Simulation summary

## Bi$_2$TeO$_6$ (Ccce)
MACE-MPA-0+D3(BJ) (machine-learned potential) results
volume: 14.6 Å³/atom

## CaZrNi$_2$Sb$_2$ (R3m)
SevenNet-0 (machine-learned potential) results
volume: 20.9 Å³/atom